DFT results

Within PBE+D3(BJ), orthorhombic ZrTiN2Cl2 in Pmm2, No. 25 is found to have a unit-cell volume of 108.3 Å³ and a number of atoms in the cell of 6.
Within r²SCAN+rVV10, cubic Ac3TlO in Pm-3m, No. 221 is found to have a unit cell volume of 147.2 Å³ and a number of formula units Z of 1.